First-principles data

formula & space group & system & theory & θ$_D$ from elastic constants [K] \\
\hline
HgLiSBr & P3m1 & - & GGA-PBEsol & 160.9 \\
Rh2CuSn & P4/mmm & - & GGA-PBEsol & 333.2 \\
Au5In & C2/m & - & r²SCAN & 117.0 \\
In$_2$CaSrBaSb$_4$ & Cm & superlattice with 1/1 periodicity & MACE-MPA-0 (machine-learned potential) & 151.8 \\